Simulation summary

Q: What does MACE-MPA-0 (machine-learned potential) give for AuCu (Pmmn)?
A: The cell volume V is 60.92 Å³ and the number of formula units Z is 2.

Q: What does r²SCAN give for Mg2LiGe (F-43m)?
A: The cell volume (16 atoms) is 296.1 Å³ and the volume per atom is 18.51 Å³.

Task: estimate the r²SCAN result for downeyite (selenium dioxide).
Answer: conventional cell volume 364.1 Å³, number of atoms in the cell 24 and volume per atom 15.17 Å³

Task: estimate the MACE-MPA-0 (machine-learned potential) result for Ruddlesden-Popper Ba2ZrO4.
Answer: volume of the unit cell (Z = 2) 246.3 Å³ and volume per atom 17.60 Å³